Computed values

At the DFT-r2SCAN level, AlGa6AsSb6 (R3m) ((0001)-plane biaxial strain: -2%) shows an ε_⊥ (normal to the (0001) plane) of 0.946 %.